{"formula": "Co10CuNi", "sg": "Cm", "xc": "MACE-MPA-0 (machine-learned potential)", "conventional cell volume [Å³]": 263.5, "number of formula units Z": 2}
{"formula": "Al2Se2Te", "sg": "I4_1md", "xc": "HSE06", "conventional cell volume [Å³]": 578.8, "number of formula units Z": 4, "volume per atom [Å³]": 28.94}
{"formula": "Au4Zr3", "sg": "R-3", "xc": "r²SCAN", "conventional cell volume (hexagonal axes, Z = 6) [Å³]": 822.4, "volume per atom [Å³]": 19.58}
{"formula": "Y2Si3Al3", "sg": "Pmmm", "xc": "optB88-vdW", "conventional cell volume (8 atoms) [Å³]": 150.4}
{"formula": "MoTa2", "sg": "C2/m", "xc": "PET-OMAD-S (machine-learned potential)", "conventional cell volume [Å³]": 201.5, "number of formula units Z": 4, "volume per atom [Å³]": 16.79}
{"formula": "RbSbSeTe", "sg": "R3m", "xc": "PET-OMAD-S (machine-learned potential)", "conventional cell volume (hexagonal axes, 12 atoms) [Å³]": 398.8}
{"formula": "CdNiTi", "sg": "P-62m", "xc": "r²SCAN", "conventional cell volume (9 atoms) [Å³]": 138.2, "volume per atom [Å³]": 15.36}
{"formula": "Co2LaGe2", "sg": "I4/mmm", "xc": "r²SCAN", "conventional cell volume [Å³]": 173.6, "number of formula units Z": 2}
{"formula": "Rb2SiP2", "sg": "Ibam", "xc": "LAK", "conventional cell volume [Å³]": 594.4, "number of formula units Z": 4, "volume per atom [Å³]": 29.72}
{"formula": "ZnBe3S2Se2", "sg": "R3m", "xc": "PBEsol", "conventional cell volume (hexagonal axes) [Å³]": 404.0, "number of formula units Z": 3, "volume per atom [Å³]": 16.83}
{"formula": "BeMgCsCl5", "sg": "P1", "xc": "PBEsol", "conventional cell volume (Z = 1) [Å³]": 228.3}
{"formula": "PdNiSc2", "sg": "P4/mmm", "xc": "HISS", "conventional cell volume [Å³]": 67.36, "number of formula units Z": 1}
{"formula": "BiRbTe2", "sg": "R-3m", "xc": "r²SCAN", "conventional cell volume (hexagonal axes) [Å³]": 470.3, "number of formula units Z": 3, "volume per atom [Å³]": 39.19}
{"formula": "rhombohedral NbKO3", "xc": "r2SCANh", "conventional cell volume (hexagonal axes) [Å³]": 193.5, "number of formula units Z": 3}
{"formula": "AgCuS", "sg": "P63/mmc", "xc": "SCAN", "conventional cell volume [Å³]": 97.72, "number of atoms in the cell": 6}
{"formula": "Fe2NaRbO4", "sg": "Pc", "xc": "PBE", "conventional cell volume [Å³]": 252.6, "number of formula units Z": 2}